Computed values

C5V3W2 (space group P-6m2, #187)
functional: PBEsol+DMFT
Sommerfeld parameter γ: 20.87 mJ/(mol K²)